tetragonal Ta$_{2}$MoFe in P4/mmm
functional: DFT-LDA
magnetic moment per formula unit: 0.37 μB

Bi2RuFeO6 in R3
functional: DFT (PBE)
remark: another spin order may be lower
magnetic moment per formula unit: 5.44 μB

cubic HoAl$_{2}$ in Fd$\bar{3}$m
functional: r2SCAN meta-GGA
remark: 4f moments left out
magnetic moment per formula unit: 0.00 μB

tetragonal Ti$_{2}$FeIr$_{2}$AgAl$_{2}$ in P$\bar{4}$m2
functional: r2SCAN meta-GGA
magnetic moment per formula unit: 0.00 μB

tetragonal RuPd$_{2}$Pt$_{9}$ in P4/mmm
functional: r2SCAN meta-GGA
magnetic moment per formula unit: 0.00 μB

Ti4ZnGa11 in P4mm
functional: r2SCAN meta-GGA
magnetic moment per formula unit: 0.00 μB

hexagonal titanium arsenide in P$\bar{6}$m2
functional: DFT-LDA
remark: another spin order may be lower
magnetic moment per formula unit: 0.64 μB

tetragonal EuNi$_{2}$As$_{2}$ in I4/mmm
functional: r2SCAN meta-GGA
magnetic moment per formula unit: 0.00 μB

trigonal Mg$_{3}$ZrCo$_{8}$ in P3m1
functional: r2SCAN meta-GGA
magnetic moment per formula unit: 11.99 μB

trigonal TlBi$_{2}$O$_{6}$ in P$\bar{3}$1m
functional: r2SCAN meta-GGA
magnetic moment per formula unit: 0.00 μB

Co3O2(BO3) in Pbam
functional: r²SCAN+U
magnetic moment per formula unit: 3.00 μB

Hf2NbTiO8 in I-42m
functional: WC
remark: another spin order may be lower
magnetic moment per formula unit: 1.00 μB

orthorhombic Zr$_{2}$FeCoNi$_{2}$GaAl in Pmm2
functional: r2SCAN meta-GGA
remark: another spin order may be lower
magnetic moment per formula unit: 3.00 μB

tetragonal VMnPd$_{2}$ in I4/mmm
functional: r2SCAN meta-GGA
magnetic moment per formula unit: 0.00 μB

Ba2ZrVO6 in I4/mmm
functional: r²SCAN+U
magnetic moment per formula unit: 0.00 μB

tetragonal Zr$_{2}$Cu$_{3}$ in P4/nmm
functional: r2SCAN meta-GGA
magnetic moment per formula unit: 0.00 μB